Compound & Symmetry & Functional & Density of states at the Fermi energy [per eV per atom] \\
\hline
Yb3Co2H12 & P-3m1 & r2SCAN meta-GGA & 0.52 \\
Mn2AlO6 & P-31m & r2SCAN+U & 0.67 \\
ScTaGa & P4/nmm & r2SCAN meta-GGA & 0.34 \\
ZnGa$_2$Sn & Cmcm, no. 63 & r2SCAN meta-GGA & 0.31 \\
Ti4GaC2Sb & P-6m2 & r2SCAN meta-GGA & 0.37 \\
RuOF & P2$_1$/c, no. 14 & r2SCAN meta-GGA & 0.26 \\
TiNi$_{15}$Sn$_4$ & P4/mmm, no. 123 & r2SCAN meta-GGA & 0.47 \\
Zr$_3$TaRu$_4$ & Pmmm, no. 47 & r2SCAN meta-GGA & 0.48 \\